| formula | space group | functional | mean distance from Co to its 12 nearest neighbours [Å] | mean distance from Mn to its 12 nearest neighbours [Å] |
|---|---|---|---|---|
| MnCo2Pd3Ni9 | Cm | DFT (PBEsol) | 2.499 | 2.503 |